Q: What does r²SCAN give for monoclinic Sr3Ce2ThN6 [C2/m]?
A: The volume of the conventional unit cell (24 atoms) is 420.7 Å³.

Q: What does WC give for paraelectric lithium niobate?
A: The volume of the conventional unit cell (hexagonal axes, Z = 6) is 321.1 Å³.